Simulation summary

2H-copper(I) aluminate in #194 was studied in hybrid DFT (HSE06), where its unit cell volume (Z = 2) equals 79.67 Å³.
TaCr2 in #227 was studied in DFT (r2SCAN), where its unit cell volume equals 327.6 Å³ and its number of formula units Z equals 8.
MgCuAgSiSe4 in #82 was studied in DFT (PBEsol), where its unit cell volume (Z = 2) equals 368.5 Å³ and its volume per atom equals 23.03 Å³.
Within hybrid DFT (HSE06), Rb2TlInH4 in #26 is found to have a unit cell volume of 391.2 Å³, a number of atoms in the cell of 16 and a volume per atom of 24.45 Å³.
Within optB86b-vdW, molybdenum diboride in #166 is found to have a unit cell volume (hexagonal axes, Z = 3) of 85.95 Å³.
Within PET-OMAD-S (machine-learned potential), YAl2Si2 in #164 is found to have a unit cell volume of 97.95 Å³ and a number of formula units Z of 1.
Within r2SCAN+rVV10, K2ScP2S7 in #2 is found to have a unit cell volume of 590.4 Å³ and a number of atoms in the cell of 24.
Within BLYP, Zr5Sn3 in #193 is found to have a unit cell volume (Z = 2) of 384.3 Å³.
Cd3In2GeO8 in #8 was studied in DFT (PBEsol), where its unit cell volume equals 380.1 Å³, its number of formula units Z equals 2 and its volume per atom equals 13.58 Å³.
Within DFT (PBEsol), Mg2Pt in #140 is found to have a unit cell volume of 224.0 Å³ and a number of formula units Z of 4.
InSb2Al2P5 in #20 was studied in DFT (PBEsol), where its unit cell volume (40 atoms) equals 995.7 Å³ and its volume per atom equals 24.89 Å³.
Lu3B5O12 in Pmna was studied in DFT (r2SCAN), where its unit cell volume (Z = 4) equals 723.2 Å³.
Within r2SCAN+rVV10, Pm3S4 in I-43d is found to have a unit cell volume (28 atoms) of 612.1 Å³.
NbS2 in P63/mmc was studied in r2SCAN+rVV10, where its unit cell volume (12 atoms) equals 232.4 Å³ and its volume per atom equals 19.37 Å³.
Hf7Mo in #123 was studied in DFT (PBEsol), where its unit cell volume equals 165.6 Å³, its number of formula units Z equals 1 and its volume per atom equals 20.70 Å³.
Within DFT (PBEsol), Ga2CO in P-6m2 is found to have a unit cell volume (4 atoms) of 47.13 Å³ and a volume per atom of 11.78 Å³.
Within r2SCAN+rVV10, C6H16CoN10O8 in #2 is found to have a unit cell volume of 339.1 Å³, a number of formula units Z of 1 and a volume per atom of 8.270 Å³.
TaRh2 in #65 was studied in PET-OMat-S (machine-learned potential), where its unit cell volume (12 atoms) equals 182.5 Å³.
ScBN2 in #12 was studied in DFT (PBE), where its unit cell volume equals 227.6 Å³ and its number of atoms in the cell equals 24.
Within DFT (PBEsol), ScGaP2O8 in #81 is found to have a unit cell volume of 206.4 Å³, a number of atoms in the cell of 12 and a volume per atom of 17.20 Å³.
Within DFT (LDA), AgCuCl6 in R-3 (remark: doubtful: it relaxed to a cell whose proportions differ from the given one's by over 8%) is found to have a unit cell volume (hexagonal axes, 24 atoms) of 472.0 Å³.
Yb2CoRuO6 in #2 was studied in r2SCAN+U, where its unit cell volume equals 115.2 Å³ and its number of formula units Z equals 1.
Within HSEsol, Mg16Zn16Te31S in #35 is found to have a unit cell volume (128 atoms) of 3871 Å³.
La5Co2Cu5 in C2/m was studied in DFT (r2SCAN), where its unit cell volume equals 538.6 Å³ and its number of formula units Z equals 2.
MnFe2Si3 in Cmmm was studied in DFT (PBEsol), where its unit cell volume equals 154.7 Å³ and its number of formula units Z equals 2.
Ni2PdPt in I4/mmm was studied in DFT (PBE), where its unit cell volume (8 atoms) equals 106.6 Å³ and its volume per atom equals 13.32 Å³.
Na10Hg2O7 in Fmm2 was studied in DFT (r2SCAN), where its unit cell volume (76 atoms) equals 1239 Å³.
NiZnSn8 in #21 was studied in DFT (PBE), where its unit cell volume equals 497.1 Å³ and its number of atoms in the cell equals 20.
Within DFT (r2SCAN), Cr2MoAsO8 in #71 is found to have a unit cell volume (24 atoms) of 240.0 Å³ and a volume per atom of 10.00 Å³.
Y2Ni3Si2 in #12 was studied in DFT (r2SCAN), where its unit cell volume equals 225.0 Å³, its number of formula units Z equals 2 and its volume per atom equals 16.07 Å³.
Sr2CaAsPO8 in #160 was studied in DFT (PBEsol), where its unit cell volume (hexagonal axes, 39 atoms) equals 505.6 Å³ and its volume per atom equals 12.96 Å³.
Ba2Bi2O2Se3 in #12 was studied in hybrid DFT (HSE06), where its unit cell volume equals 485.1 Å³ and its number of atoms in the cell equals 18.